Formula  Symmetry  Theory  Remark  Result
InGaS3  P63/mmc, #194  DFT (PBE)  -  conventional cell volume 218.2 Å³; number of formula units Z 2; volume per atom 21.82 Å³
Y2Ni2Ga  Immm, #71  SevenNet-l3i5 (machine-learned potential)  -  volume of the unit cell (Z = 2) 188.1 Å³
BeMn4Se3Te2  Imm2, #44  SevenNet-l3i5 (machine-learned potential)  not the ground state  cell volume V 532.2 Å³; number of atoms in the cell 20; volume per atom 26.61 Å³
Zr5Pd6Sn6Sb3  P2221, #17  DFT (PBEsol)  -  unit-cell volume (40 atoms) 872.8 Å³
Sn3Ge3Si2C4  P1, #1  r2SCAN meta-GGA  -  unit-cell volume 203.8 Å³; number of formula units Z 1
Sr2CuSb  Fm-3m, #225  r2SCAN meta-GGA  -  cell volume 482.9 Å³; number of formula units Z 4
BeZn2HgTe4  P-42m, #111  TM  -  unit cell volume (8 atoms) 222.3 Å³; volume per atom 27.78 Å³
Ti2AsTe2  R-3m, #166  r²SCAN+rVV10  -  cell volume (hexagonal axes) 345.5 Å³; number of formula units Z 3